{"formula": "W60Zr26Ta14 glass", "xc": "r2SCAN", "remark": "a learned potential made the glass", "mass density ρ_m [g/cm^3]": 14.4}
{"formula": "amorphous Ti65P18Al17", "xc": "r2SCAN", "remark": "a learned potential made the glass", "mass density ρ_m [g/cm^3]": 4.29}
{"formula": "FeMnSi2", "sg": "No. 4", "xc": "r2SCAN", "crystallographic density D_x [g/cm^3]": 6.10, "decomposition energy ΔE_d (compound minus competing phases) [meV/atom]": 40, "cohesive energy per atom [eV per atom]": 4.60, "D(E_F) [per eV per atom]": 0.50}
{"formula": "ZrY2N3", "sg": "No. 12", "xc": "r2SCAN", "crystallographic density D_x [g/cm^3]": 6.33, "decomposition energy ΔE_d (compound minus competing phases) [meV/atom]": 3, "cohesive energy per atom [eV per atom]": 6.69, "D(E_F) [per eV per atom]": 0.18}
{"formula": "Ti2Si", "sg": "No. 139", "xc": "PBEsol", "crystallographic density D_x [g/cm^3]": 4.59, "decomposition energy ΔE_d (compound minus competing phases) [meV/atom]": 331, "D(E_F) [per eV per atom]": 1.02}
{"formula": "FeCaSiO5", "sg": "No. 15", "xc": "r2SCAN+U", "remark": "elastically unstable", "crystallographic density D_x [g/cm^3]": 3.81}
{"formula": "WSc2", "sg": "No. 129", "xc": "r2SCAN", "crystallographic density D_x [g/cm^3]": 6.94, "decomposition energy ΔE_d (compound minus competing phases) [meV/atom]": 79, "cohesive energy per atom [eV per atom]": 5.26, "D(E_F) [per eV per atom]": 0.76}
{"formula": "WCrO4", "sg": "No. 65", "xc": "r2SCAN+U", "crystallographic density D_x [g/cm^3]": 7.77}
{"formula": "Nb49Ge15", "sg": "No. 1", "case": "no spin", "xc": "r2SCAN", "crystallographic density D_x [g/cm^3]": 8.33, "cohesive energy per atom [eV per atom]": 6.15, "D(E_F) [per eV per atom]": 0.679}
{"formula": "Mg2La3N4", "sg": "No. 166", "xc": "r2SCAN", "crystallographic density D_x [g/cm^3]": 5.93, "decomposition energy ΔE_d (compound minus competing phases) [meV/atom]": 39, "cohesive energy per atom [eV per atom]": 5.06, "D(E_F) [per eV per atom]": 0.12}
{"formula": "VTiC2", "sg": "No. 166", "xc": "r2SCAN", "crystallographic density D_x [g/cm^3]": 5.39, "cohesive energy per atom [eV per atom]": 6.91, "D(E_F) [per eV per atom]": 0.40}
{"formula": "Sn2NbBa3O9", "sg": "No. 164", "xc": "r2SCAN", "crystallographic density D_x [g/cm^3]": 6.699, "mean nearest-neighbour distance [Å]": 2.220, "a [Å]": 5.909, "cell parameter along the c axis [Å]": 7.265, "mean Sn–neighbor distance (6 nearest neighbors) [Å]": 2.136, "mean Nb–neighbor distance (6 nearest neighbors) [Å]": 2.003}
{"formula": "C10H8As3O6Nb", "sg": "No. 5", "xc": "r2SCAN+D3(BJ)", "crystallographic density D_x [g/cm^3]": 2.373, "mean nearest-neighbour distance [Å]": 1.296, "a [Å]": 10.10, "b-axis length [Å]": 14.93, "cell parameter along the c axis [Å]": 6.479, "interaxial angle β in the conventional cell [deg]": 129.1}
{"formula": "Mo52Al18W6B24 glass", "xc": "r2SCAN", "remark": "a learned potential made the glass", "dens. [g/cm^3]": 8.476, "average atomic coordination": 11.903, "avg. bond length [Å]": 2.675, "energy of formation [eV per atom]": -0.037}
{"formula": "Ge39Sb28Te13Se20 glass", "xc": "r2SCAN+rVV10", "remark": "a learned potential made the glass", "mass density ρ_m [g/cm^3]": 5.39}
{"formula": "Zr3Hf3O2", "sg": "No. 1", "xc": "r2SCAN", "crystallographic density D_x [g/cm^3]": 9.984, "mean nearest-neighbour distance [Å]": 2.245, "a [Å]": 5.581, "b-axis length [Å]": 5.608, "cell parameter along the c axis [Å]": 6.061, "mean Zr–neighbor distance (2 nearest neighbors) [Å]": 2.274}
{"formula": "Ti3ON", "sg": "No. 12", "xc": "r2SCAN", "crystallographic density D_x [g/cm^3]": 5.16, "decomposition energy ΔE_d (compound minus competing phases) [meV/atom]": 58, "cohesive energy per atom [eV per atom]": 6.28, "D(E_F) [per eV per atom]": 0.57}
{"formula": "NbAuSe4", "sg": "No. 12", "xc": "r2SCAN+rVV10", "crystallographic density D_x [g/cm^3]": 7.22, "decomposition energy ΔE_d (compound minus competing phases) [meV/atom]": 17, "cohesive energy per atom [eV per atom]": 4.11, "D(E_F) [per eV per atom]": 0.10}
{"formula": "CaNdAlO4", "sg": "Cmcm", "xc": "r2SCAN+rVV10", "crystallographic density D_x [g/cm^3]": 5.62, "decomposition energy ΔE_d (compound minus competing phases) [meV/atom]": 23, "experiment": "CaNdAlO4 (K2NiF4 type, I4/mmm): density = 5.52 g/cm³"}
{"formula": "72.6SiO2·27.4Al2O3 glass", "xc": "r2SCAN+rVV10", "remark": "a learned potential made the glass", "mass density ρ_m [g/cm^3]": 2.49}
{"formula": "UO5Se", "sg": "No. 11", "xc": "r2SCAN+rVV10", "crystallographic density D_x [g/cm^3]": 6.36, "decomposition energy ΔE_d (compound minus competing phases) [meV/atom]": -28, "cohesive energy per atom [eV per atom]": 5.51}
{"formula": "RuPtP", "sg": "F-43m", "xc": "r2SCAN", "crystallographic density D_x [g/cm^3]": 12.57, "mean nearest-neighbour distance [Å]": 2.412, "a [Å]": 5.570, "mean Pt-site bond distance (CN = 4) [Å]": 2.412}
{"formula": "beta-NaS", "sg": "P63/mmc", "xc": "HSE06", "crystallographic density D_x [g/cm^3]": 2.048, "mean nearest-neighbour distance [Å]": 2.519, "a [Å]": 4.481, "cell parameter along the c axis [Å]": 10.27, "nearest-neighbor distance averaged over S atoms [Å]": 2.144, "experiment": "density = 2.05 g/cm³ (β, Li2O2 type), a = 4.494, c = 10.228 Å (β, Li2O2 type, X-ray diffraction)"}
{"formula": "GaBa2Si3", "sg": "No. 69", "xc": "r2SCAN", "crystallographic density D_x [g/cm^3]": 4.61}
{"formula": "Mg5S2SeTe2", "sg": "Cm", "xc": "HSE06", "crystallographic density D_x [g/cm^3]": 3.159, "mean nearest-neighbour distance [Å]": 2.536, "a [Å]": 14.13, "b-axis length [Å]": 4.269, "cell parameter along the c axis [Å]": 10.46, "interaxial angle β in the conventional cell [deg]": 120.0}
{"formula": "Fe2Rh5Cu", "sg": "I4/mmm", "xc": "r2SCAN", "crystallographic density D_x [g/cm^3]": 10.79, "mean nearest-neighbour distance [Å]": 2.642, "a [Å]": 5.380, "cell parameter along the c axis [Å]": 7.332, "mean Cu-site bond distance (CN = 12) [Å]": 2.658}
{"formula": "Fe69Nb18B13 glass", "xc": "r2SCAN", "remark": "a learned potential made the glass", "mass density ρ_m [g/cm^3]": 7.75}
{"formula": "SnF2", "sg": "No. 12", "xc": "r2SCAN+rVV10", "crystallographic density D_x [g/cm^3]": 5.739, "mean nearest-neighbour distance [Å]": 2.239, "a [Å]": 13.48, "b-axis length [Å]": 3.672, "cell parameter along the c axis [Å]": 6.146, "interaxial angle β in the conventional cell [deg]": 116.6, "experiment": "SnF2 (C2/c): density = 4.85 g/cm³ (293 K)"}
{"formula": "Sn4TeS3", "sg": "No. 31", "xc": "r2SCAN+rVV10", "crystallographic density D_x [g/cm^3]": 5.18}
{"formula": "NiSi2S5", "sg": "No. 62", "xc": "r2SCAN+rVV10", "crystallographic density D_x [g/cm^3]": 2.90, "decomposition energy ΔE_d (compound minus competing phases) [meV/atom]": 154, "cohesive energy per atom [eV per atom]": 4.28}
{"formula": "NaNbF6", "sg": "Fm-3m", "xc": "r2SCAN", "crystallographic density D_x [g/cm^3]": 2.62, "decomposition energy ΔE_d (compound minus competing phases) [meV/atom]": -47, "cohesive energy per atom [eV per atom]": 4.96}
{"formula": "50Nb2O5·13.9La2O3·19.7TiO2·16.4SiO2 glass", "xc": "r2SCAN+rVV10", "remark": "a learned potential made the glass", "dens. [g/cm^3]": 4.600, "Young's modulus of elasticity [GPa]": 79.2, "mean coordination of the cations": 5.83, "avg. bond length [Å]": 2.070, "energy of formation [eV per atom]": -3.07}